First-principles data

crystal	space group	method	remark	result
monoclinic TiGeO4	#14	rigid-ion Morse (force field)	-	conventional cell volume (Z = 2) 119.1 Å³
orthorhombic Sr2PdO3	#71	DFT (r2SCAN)	-	cell volume V 181.0 Å³; number of formula units Z 2
monoclinic RbKTl2Ag4Te4	#12	DFT (PBEsol)	-	unit cell volume 725.0 Å³; number of formula units Z 2
hexagonal WNiP2	#194	r2SCAN+rVV10	-	cell volume (8 atoms) 106.6 Å³
hexagonal SrMgNi3Zn	#187	DFT (r2SCAN)	-	unit cell volume (6 atoms) 98.22 Å³; volume per atom 16.37 Å³
orthorhombic Ta2O5	#65	DFT (PBE)	-	conventional cell volume 198.0 Å³; number of formula units Z 2
cubic KYbBr3	#221	hybrid DFT (HSE06)	-	unit cell volume 179.5 Å³; number of formula units Z 1
rhombohedral Sb4SeTe5	#166	PET-OMat-S+D3(BJ) (machine-learned potential)	-	volume of the unit cell (hexagonal axes, 30 atoms) 917.7 Å³
orthorhombic Cs2ZrP2	#72	r2SCAN+rVV10	-	cell volume V (Z = 4) 744.6 Å³
tetragonal Nb6WPt	#139	DFT (r2SCAN)	-	volume of the unit cell (16 atoms) 277.5 Å³; volume per atom 17.34 Å³
cubic NdCoSi	#198	r2SCAN+rVV10	-	cell volume V (Z = 4) 225.5 Å³; volume per atom 18.79 Å³
α-Al2O3	-	DFT (r2SCAN)	-	volume of the unit cell (hexagonal axes, 30 atoms) 255.0 Å³
In2AuBi	F-43m	PET-OMat-S (machine-learned potential)	-	conventional cell volume (Z = 4) 419.8 Å³
Li2ZnTiH8	P-1	PET-OMat-S (machine-learned potential)	doubtful: it relaxed to a cell whose proportions differ from the given one's by over 8%	volume of the conventional unit cell 231.2 Å³; number of atoms in the cell 24
Al6SbAs5	R3	DFT (r2SCAN)	-	unit cell volume (hexagonal axes) 860.1 Å³; number of atoms in the cell 36
monoclinic Hg2ZnTe2S	#8	PBEsol+D3	-	cell volume V (12 atoms) 330.7 Å³; volume per atom 27.56 Å³
rhombohedral InAlNSb	#160	DFT (LDA)	-	conventional cell volume (hexagonal axes) 247.4 Å³; number of formula units Z 3
Hf2NiAg	Fm-3m	DFT (r2SCAN)	-	cell volume V (16 atoms) 283.2 Å³; volume per atom 17.70 Å³
Y2AgGa	P4/mmm	PET-OMat-S (machine-learned potential)	-	cell volume V 94.20 Å³; number of formula units Z 1
monoclinic NiP2	C2/c	LAK	-	volume of the conventional unit cell (Z = 4) 185.5 Å³
trigonal Mg3P2	#164	DFT (r2SCAN)	-	conventional cell volume 96.70 Å³; number of atoms in the cell 5
Pt3Sn4	C2/m	MACE-MPA-0 (machine-learned potential)	-	volume of the conventional unit cell (14 atoms) 298.9 Å³; volume per atom 21.35 Å³
tetragonal HfTi4VN6	#123	PET-OMAD-S (machine-learned potential)	-	volume of the unit cell (12 atoms) 114.9 Å³
CaGaN	P4/mmm	DFT (r2SCAN)	-	unit cell volume 49.13 Å³; number of formula units Z 1; volume per atom 16.38 Å³